Simulation summary

Co3Fe (space group C2/m, no. 12) was studied in DFT (PBEsol), where its volume of the conventional unit cell equals 84.73 Å³ and its number of formula units Z equals 2.
GeO7Sc2Si (space group Cm, no. 8) was studied in DFT (PBEsol), where its volume of the conventional unit cell equals 261.9 Å³ and its number of formula units Z equals 2.
Within DFT (PBEsol), NbV2 (space group Fd-3m) is found to have a volume of the conventional unit cell of 353.4 Å³ and a number of formula units Z of 8.
Within r²SCAN+D4, MoTe4W (space group P-3m1, no. 164) is found to have a volume of the conventional unit cell of 310.8 Å³, a number of formula units Z of 2 and a volume per atom of 25.90 Å³.